DFT results

Formula & Space group & Theory & Remark & Result \\
\hline
TiPtCu & I4mm & r²SCAN & - & unit cell volume 86.22 Å³; number of formula units Z 2 \\
TbAl2 (terbium dialuminide) & Fd-3m & r²SCAN & - & volume of the conventional unit cell (24 atoms) 484.3 Å³ \\
Br9 Cs3 Sc2 & P-3m1 & r2SCAN+rVV10 & - & cell volume (Z = 1) 468.9 Å³ \\
GaO (gallium(II) oxide) & F-43m & WC & - & conventional cell volume 111.8 Å³; number of atoms in the cell 8 \\
C4 Co3 Fe1 Lu4 & P-4m2 & r²SCAN & - & cell volume (Z = 2) 345.6 Å³ \\
Ag2 Be1 S4 Sn1 & I-42m & PET-OMat-S (machine-learned potential) & - & volume of the conventional unit cell 344.4 Å³; number of atoms in the cell 16 \\
B1 Ga1 P2 & R3m & LDA & - & volume of the unit cell (hexagonal axes, Z = 3) 186.5 Å³; volume per atom 15.54 Å³ \\
O1 P1 Sm1 Tc1 & P4/nmm & r²SCAN & - & unit cell volume 132.5 Å³; number of atoms in the cell 8 \\
Mg1 Pb3 S2 Se2 & Pmm2 & PET-OMAD-S (machine-learned potential) & - & unit cell volume (Z = 1) 201.4 Å³ \\
NiSi2 (nickel disilicide) & Fm-3m & GGA-PBEsol & - & cell volume V 156.6 Å³; number of formula units Z 4 \\
Al3 B1 N6 Sc2 & P3m1 & MACE-MPA-0 (machine-learned potential) & - & unit cell volume 133.9 Å³; number of atoms in the cell 12; volume per atom 11.16 Å³ \\
Cs2 Li1 S4 Si1 & C2/m & r²SCAN & - & volume of the conventional unit cell (32 atoms) 987.5 Å³ \\
Ge7 Si3 & R3m & HISS & - & unit-cell volume (hexagonal axes) 647.7 Å³; number of atoms in the cell 30; volume per atom 21.59 Å³ \\
As1 Sb1 Sr3 & Pmmn & HSE & - & unit cell volume (Z = 2) 356.6 Å³; volume per atom 35.66 Å³ \\
Lu1 O6 Rh1 Sr2 & P21/c & r²SCAN & - & volume of the unit cell 265.2 Å³; number of atoms in the cell 20 \\
As1 Sb3 Se1 Te5 & Cm & PBE+D3(BJ) & - & conventional cell volume (Z = 2) 581.1 Å³ \\
Ge2 O6 Si1 Zr1 & Amm2 & r²SCAN & - & unit cell volume 254.8 Å³; number of atoms in the cell 20 \\
LiMgHfNbO6 & R3 & r²SCAN & - & cell volume V (hexagonal axes, Z = 3) 338.7 Å³ \\
Cu9 Pd2 Pt1 & P4/mmm & GGA-PBEsol & - & volume of the unit cell (Z = 1) 147.2 Å³ \\
Ir1 S6 Te2 & C2/m & r2SCAN+rVV10 & - & volume of the conventional unit cell 410.2 Å³; number of atoms in the cell 18 \\
GeSn3C4 & R3m & GGA-PBEsol & - & unit cell volume (hexagonal axes) 366.8 Å³; number of formula units Z 3 \\
AgHgSBr & P212121 & r2SCAN+rVV10 & - & volume of the conventional unit cell 415.7 Å³; number of formula units Z 4; volume per atom 25.98 Å³ \\
cubic BaZrO3 & Pm-3m & PET-MAD-S 1.6+D3(BJ) (machine-learned potential) & - & volume of the unit cell (5 atoms) 73.58 Å³; volume per atom 14.72 Å³ \\
Ga1 In3 S2 Te2 & P3m1 & PBE+D3(BJ) & - & unit-cell volume 233.7 Å³; number of atoms in the cell 8 \\
Be1 Ge1 Te4 Tl2 & Fmm2 & GGA-PBEsol & - & conventional cell volume 2682 Å³; number of atoms in the cell 96; volume per atom 27.94 Å³ \\
Sc3RuN & Pm-3m & r²SCAN & - & conventional cell volume (5 atoms) 81.30 Å³ \\
Mn2 O5 W1 & P-1 & r2SCAN+U & - & cell volume 185.8 Å³; number of atoms in the cell 16; volume per atom 11.61 Å³ \\
Al2 Cu1 Pt3 & P4/mmm & HSEsol+SOC & - & volume of the conventional unit cell (Z = 1) 82.03 Å³ \\
HfTiGe2O8 & Pm & MACE-MPA-0 (machine-learned potential) & doubtful & volume of the unit cell 207.7 Å³; number of formula units Z 1 \\
B4 Ta3 Zr1 & Pmm2 & r²SCAN & - & unit cell volume 94.08 Å³; number of formula units Z 1 \\
Ba2 Hf1 O4 & I4/mmm & HSE & - & cell volume V 233.4 Å³; number of atoms in the cell 14 \\
In5B2AlP8 & Pm & GFN1-xTB (tight binding) & - & cell volume V 349.7 Å³; number of formula units Z 1; volume per atom 21.86 Å³ \\